compound, symmetry, system, method, remark, result
tetragonal TiPbO3, P4mm, shear strain of +0.75% between the [001] and [100] directions, DFT-r2SCAN, -, energy relative to the unstrained cell 0.120 meV/atom; shear stress 0.385 GPa
Bi2Ca2Sr2O, I4/mmm, -, r2SCAN+rVV10, -, energy above hull 0.0 meV/atom; cohesive energy 4.13 eV/atom; density 5.78 g/cm³; formation energy with spin-orbit coupling -1.782 eV/atom
largely disordered Al3Pb/a-HfO2 stack, -, -, DFT-r2SCAN, a learned potential made the glass, work function of the parted electrode 4.097 eV; unrelaxed work of separation 1.510 J/m²
Ag(111)/1L WSSe (S side down), -, -, r2SCAN+rVV10 with HSE06 band edges, "this method failed a lab check: a barrier's change between two contacts, against spectra", electron barrier 0.336 eV; hole barrier 1.594 eV
GaPd3La2As4, P-4m2, -, DFT-r2SCAN, -, formation energy -0.90 eV per atom
AuRhNiSc, Pmmm, -, DFT-r2SCAN, "metallic, and in good metals electrons carry most of the heat", bulk over shear modulus 2.17; longitudinal sound speed 4.95 km/s; transverse sound speed 2.65 km/s; mean sound speed 2.96 km/s; Debye temperature 358 K; minimum lattice thermal conductivity 0.94 W/(m K)
RuCoSc4, P4/mmm, -, DFT-r2SCAN, -, site moments (Co) 1.44 μB; site moments (Ru) 0.06 μB
AlTaO4, I41md, at 300 K, DFT-r2SCAN, -, cubic forces at classical thermal displacements percent of harmonic 12; four phonon percent of heat carrying phonons scattering 5; tunnelling percent of conductivity 4
perovskite ScGdO3, -, -, DFT-r2SCAN, -, largest spin moment within a sphere 6.85 μB; best other order less best altermagnet -0.5 meV per magnetic atom
"glassy silicon aluminum lanthanum oxide (Al/(Si+Al+La) = 0.13, La/(Si+Al+La) = 0.1)", -, -, r2SCAN+rVV10, a learned potential made the glass; the cells have voids, harmonic heat capacity (500 K) 0.830 J/(g K); harmonic heat capacity (600 K) 0.882 J/(g K)
Mg4ZnO5, Immm, -, PET-OMat-S (machine-learned potential), -, volume 9.8 Å³ per atom
Ga2BaSiS6, P1, -, DFT-r2SCAN, without LO-TO splitting, highest zone-center phonon 539 cm⁻¹